Calculated properties

Task: estimate the HSE06 result for PdGeS$_3$ (C2/m).
Answer: net magnetic moment 0.00 μB per atom